Within GGA-PBEsol, Mg₄Hg₂Se₂TeS₃ (No. 5) is found to have a volumetric mass density of 4.654 g/cc, a mean distance to the closest neighbouring atom of 2.520 Å, a unit-cell parameter a of 5.990 Å, a lattice parameter b of 17.53 Å, a c of 5.983 Å and a β (conventional cell) of 90.01 degrees. Within r2SCAN+rVV10, Pd₃InAs₃ (No. 36) is found to have a volumetric mass density of 8.56 g/cc, a formation energy ΔEcp relative to the most competing phases of 72 meV per atom, a cohesive energy (E_coh) of 3.97 eV/atom and a N(EF) of 0.29 per eV per atom. La₆InGa (No. 123) was studied in r²SCAN, where its volumetric mass density equals 6.72 g/cc. Within r²SCAN, Y₂CuHfO₆ (No. 7) is found to have a volumetric mass density of 7.10 g/cc, a formation energy ΔEcp relative to the most competing phases of 44 meV per atom and a cohesive energy (E_coh) of 6.76 eV/atom. glassy hafnium scandium magnesium oxide (Hf₀.₈₂Sc₀.₁₃Mg₀.₀₅O₁.₈₈₅) was studied in r2SCAN+rVV10 (remark: a learned potential made the glass), where its specific mass equals 8.70 g/cc. RuSi₇ (No. 148) was studied in r²SCAN, where its volumetric mass density equals 3.87 g/cc, its formation energy ΔEcp relative to the most competing phases equals 198 meV per atom and its cohesive energy (E_coh) equals 4.89 eV/atom. Ba₂HfNbN₄ (No. 99) was studied in r²SCAN (remark: elastically unstable), where its volumetric mass density equals 7.15 g/cc. Within r²SCAN, La₂PdHgSb₂O₂ (No. 115) is found to have a volumetric mass density of 8.048 g/cc, a mean distance to the closest neighbouring atom of 2.607 Å, a unit-cell parameter a of 4.178 Å, a c of 10.17 Å and an average distance from the Hg site to its 8 nearest neighbors of 2.886 Å. Within r²SCAN, BiP₂O₇ (No. 4) is found to have a volumetric mass density of 4.19 g/cc. Within r2SCAN+rVV10, Rb₄SeS (No. 123) is found to have a volumetric mass density of 3.12 g/cc, a formation energy ΔEcp relative to the most competing phases of 4 meV per atom and a cohesive energy (E_coh) of 2.76 eV/atom. LiCoC₄O₄ (No. 215) was studied in r²SCAN, where its volumetric mass density equals 1.72 g/cc, its formation energy ΔEcp relative to the most competing phases equals 338 meV per atom and its cohesive energy (E_coh) equals 5.66 eV/atom. Within r²SCAN, YMg₆Zn₂ (No. 123) (remark: elastically unstable) is found to have a volumetric mass density of 3.12 g/cc. orthorhombic tin selenide (No. 62) was studied in r2SCAN+rVV10, where its volumetric mass density equals 6.04 g/cc and its cohesive energy (E_coh) equals 3.56 eV/atom. As measured, it has a density of 6.18 g/cm³ (orthorhombic) and a cohesive energy of 619 kJ/mol (heats of formation). Within r2SCAN+U, sarcopside-type nickel phosphate (No. 14) is found to have a volumetric mass density of 4.38 g/cc and a formation energy ΔEcp relative to the most competing phases of -31 meV per atom. SrZnAl₂S₅ (No. 21) was studied in r²SCAN, where its volumetric mass density equals 3.01 g/cc, its formation energy ΔEcp relative to the most competing phases equals 102 meV per atom and its cohesive energy (E_coh) equals 4.24 eV/atom. Within HSE06+D3, YbCl2 (P-3m1) is found to have a volumetric mass density of 4.924 g/cc and a unit-cell parameter a of 4.037 Å. Experimentally, YbCl2 (Pbca) has a density of 5.27 g/cm³. strontium tellurate (SrTeO₄) (No. 14) was studied in r2SCAN+rVV10, where its volumetric mass density equals 5.14 g/cc, its formation energy ΔEcp relative to the most competing phases equals -91 meV per atom and its cohesive energy (E_coh) equals 4.66 eV/atom. Within r²SCAN, VWIrAu (No. 47) is found to have a volumetric mass density of 17.47 g/cc, a mean distance to the closest neighbouring atom of 2.707 Å, a unit-cell parameter a of 3.778 Å, a lattice parameter b of 3.879 Å, a c of 4.046 Å and an average distance from the Au site to its 12 nearest neighbors of 2.759 Å. Ga₅NAs₄ (No. 160) was studied in r²SCAN, where its volumetric mass density equals 5.386 g/cc, its mean distance to the closest neighbouring atom equals 2.299 Å, its unit-cell parameter a equals 3.870 Å, its c equals 47.23 Å and its mean radius of the first coordination shell around the gallium site equals 2.363 Å. Within GGA-PBEsol, V₅Se₄ (No. 87) is found to have a volumetric mass density of 6.87 g/cc, a formation energy ΔEcp relative to the most competing phases of -24 meV per atom and a N(EF) of 0.70 per eV per atom. BaAg₂Al₃ (No. 191) was studied in r²SCAN, where its volumetric mass density equals 5.57 g/cc, its formation energy ΔEcp relative to the most competing phases equals 32 meV per atom and its N(EF) equals 0.32 per eV per atom. Within r²SCAN, FeNiAl₁₂ (No. 38) is found to have a volumetric mass density of 3.52 g/cc. Within r²SCAN, BaGa₂SiSe₆ (No. 1) is found to have a volumetric mass density of 4.80 g/cc, a formation energy ΔEcp relative to the most competing phases of 1 meV per atom and a cohesive energy (E_coh) of 3.81 eV/atom. In the lab, BaGa2SiSe6 (trigonal, R3) shows a density of 4.984 g/cm³ (calculated from X-ray cell). Cu₃RuO₆ (No. 148) was studied in r²SCAN, where its volumetric mass density equals 6.40 g/cc, its formation energy ΔEcp relative to the most competing phases equals 79 meV per atom, its cohesive energy (E_coh) equals 4.26 eV/atom and its N(EF) equals 0.29 per eV per atom. Within r2SCAN+rVV10, amorphous Hf55Sr29Al16 oxide (remark: a learned potential made the glass) is found to have a gravimetric density of 7.038 g/cc, a modulus of elasticity of 108.370 GPa, a mean number of nearest neighbours around a cation of 6.048, a mean bond length ⟨d⟩ of 2.226 Å and a formation energy of -3.560 eV/atom. Within r²SCAN, K7CuTa8O24 (P4mm) is found to have a volumetric mass density of 7.09 g/cc, a formation energy ΔEcp relative to the most competing phases of 38 meV per atom and a cohesive energy (E_coh) of 6.36 eV/atom. InAlSi2Se6 (I4/mcm) was studied in r2SCAN+rVV10, where its volumetric mass density equals 3.91 g/cc, its formation energy ΔEcp relative to the most competing phases equals 64 meV per atom and its cohesive energy (E_coh) equals 3.82 eV/atom. NaMn₂Si₂Te₆ (No. 163) was studied in r²SCAN, where its volumetric mass density equals 5.19 g/cc, its formation energy ΔEcp relative to the most competing phases equals 76 meV per atom, its cohesive energy (E_coh) equals 3.15 eV/atom and its N(EF) equals 0.30 per eV per atom. Within r²SCAN, HfLu2Au (P4/mmm) is found to have a volumetric mass density of 12.93 g/cc, a mean distance to the closest neighbouring atom of 3.095 Å, a unit-cell parameter a of 3.338 Å, a c of 8.363 Å and an average distance from the Lu site to its 12 nearest neighbors of 3.217 Å. Within r²SCAN, Ti₅MoN₆ (No. 164) is found to have a volumetric mass density of 6.07 g/cc, a formation energy ΔEcp relative to the most competing phases of 54 meV per atom, a cohesive energy (E_coh) of 6.47 eV/atom and a N(EF) of 0.47 per eV per atom. glassy Ge-S-Se (34 at.% S and 26 at.% Se, balance Ge) was studied in r2SCAN+rVV10 (remark: a learned potential made the glass), where its gravimetric density equals 3.734 g/cc, its modulus of elasticity equals 23.265 GPa, its average number of nearest neighbors per atom equals 2.760, its mean bond length ⟨d⟩ equals 2.334 Å and its formation energy equals -0.217 eV/atom. Within r2SCAN+rVV10, magnesium boron nitride (Mg₃BN₃) (No. 194) is found to have a volumetric mass density of 2.42 g/cc, a formation energy ΔEcp relative to the most competing phases of 23 meV per atom and a cohesive energy (E_coh) of 4.80 eV/atom. When it is measured, the density is 2.39 g/cm³ (hexagonal, Mg3BN3(I), low-pressure phase).